Computed values

Calculations on the (11-20) surface plane of Bi<sub>3</sub>V<sub>3</sub>O<sub>11</sub> (space group R-3, no. 148) with r²SCAN yield a surface formation energy of 0.62 J m⁻².